crystal	space group	system	theory	result
Au1 C1 Mn1 Y2	P4/mmm	-	DFT (r2SCAN)	density of states within about 0.4 eV of the Fermi level 0.457 states/eV per atom; largest spin moment on one atom 3.156 μB
delta-WN	P-6m2	Mg substituting for W, 1 in 18	optB88-vdW	density of states within about 0.4 eV of the Fermi level 0.473 states/eV per atom